Calculated properties

Compound & Space group & System & Method & Remark & Result \\
\hline
tetragonal Cr$_2$BiAgO$_8$ & I$\bar{4}$, #82 & missing Cr atom (v$_\text{Cr}$), 2d site at (0, 0.5, 0.75) & r²SCAN with HSE06 band edges & By its imaginary polar vibration the perfect crystal would distort at 0 K, and these numbers are for the undistorted form & relaxation energy for electron capture in charge state -5 0.33 eV; average phonon energy ⟨ħω⟩ for electron trapping at a defect of charge -5 37 meV; Huang–Rhys factor (lower bound) for electron capture in the -5 charge state 9.0 \\
triclinic ordered Hf$_{0.75}$Zr$_{0.25}$O$_2$ & P1, #1 & Nb-on-Zr substitution (Nb$_\text{Zr}$) & r²SCAN with HSE06 band edges & - & reorganisation energy λ for hole capture by a centre of charge 0 0.84 eV; average phonon energy for hole capture in charge state 0 72 meV; lower limit on the Huang–Rhys factor for hole capture by a center of charge 0 11.6; PL FWHM (300 K, hole capture, initial charge 0) 0.61 eV \\